Crystal; Space group; Theory; Remark; Net magnetic moment [μB per atom]
NaSn(SO4)F; P-1; r2SCAN+rVV10; -; 0.00
Ni3In2Ga; P-6m2; DFT-r2SCAN; -; 0.00
CsNbO3; Pbcm; DFT-r2SCAN; -; 0.00
KBH4; P42/nmc; DFT-PBE; -; 0.00
CdMnIn4S8; R3m; r2SCAN+rVV10; -; 0.00
K(NO2)(SO4); P3; DFT-r2SCAN; -; 0.00
Mn3V2WO9; P6_3cm; DFT-r2SCAN; the magnetic order is undecided; 0.00
ilmenite-type NaBiO3; -; r2SCAN+rVV10; -; 0.00
Mg2(OH)4·7H2O; P2; r2SCAN+rVV10; -; 0.00
CsVMoO6; Ima2; DFT-r2SCAN; -; 0.00
KSn2Cl5; I4/mcm; DFT-r2SCAN; -; 0.00
Cs2CuBi; Cmcm; r2SCAN+rVV10; -; 0.00
NaCuC2; P4/mmm; DFT-r2SCAN; -; 0.00
TlCuHfS3; Cmcm; DFT-r2SCAN; -; 0.00
MgB2; I4_1/amd; DFT-r2SCAN; -; 0.00
AgBr; P4/nmm; HSE06+D3; -; 0.00
Na2NbVN4; Pc; DFT-r2SCAN; -; 0.00
AlVO2F4; Pc; r2SCAN+rVV10; -; 0.00
Th2Ta2Fe15; R-3m; DFT-r2SCAN; -; 1.82
K8Cr4UO18(NO3)2; P-1; DFT-r2SCAN; -; 0.00
Ca4PdCd3; P4/mmm; DFT-r2SCAN; -; 0.00
Ti3Ru; Fm-3m; DFT-PBEsol; -; 0.00
Li2Ni3RuO8; P1; r2SCAN+U; -; 0.00
Li4Cr3F12; C2; r2SCAN+U; the magnetic order is undecided; 0.53
ThPdSn; P-62m; DFT-r2SCAN; -; 0.00
CdGaAlTe4; I-4; r2SCAN+rVV10; -; 0.00
LiBiMgO4; Imma; DFT-r2SCAN; -; 0.00
Heusler ScPd2Al; Fm-3m; DFT-PBEsol; -; 0.00
Mg(OH)2·H2O; P1; r2SCAN+rVV10; -; 0.00
K2SrCl4; I-42d; r2SCAN+rVV10; -; 0.00
LiTi2Cl6; C2; r2SCAN+U+rVV10; -; 0.00
SrBeO2; R-3c; PBE0; -; 0.00